Calculated properties

r2SCAN+DMFT at 600 K with no U on the anions predicts that ordered Hf0.125Ti0.875N (Fm-3m) has a conductivity spectral weight from 0 to 0.5 eV in DMFT, normalised to its band-theory value of 91 %, a DMFT-calculated visible light transmission (VLT) through a 10 nm metal layer of 72 %, a solar-weighted absorptance of a smooth, flat surface from dynamical mean-field theory of 25.3 %, an absorption coefficient at a wavelength of 5000 nm from dynamical mean-field theory of 71.5 per μm, a reflectivity at 5000 nm (DMFT) of 97 % and an Eg from paramagnetic DMFT optics of 0.0 eV.
r2SCAN+DMFT at 600 K with no U on the anions gives GaNTi2 MAX phase a conductivity spectral weight from 0 to 0.5 eV in DMFT, normalised to its band-theory value of 99 %, a DMFT-calculated visible light transmission (VLT) through a 10 nm metal layer of 23 %, a solar-weighted absorptance of a smooth, flat surface from dynamical mean-field theory of 44.2 %, an absorption coefficient at a wavelength of 5000 nm from dynamical mean-field theory of 32.0 per μm, a reflectivity at 5000 nm (DMFT) of 91 % and an Eg from paramagnetic DMFT optics of 0.0 eV.